DFT results

SrPd(PO4)2 (P-3) by DFT-r2SCAN → distance to the next valence band 0.12 eV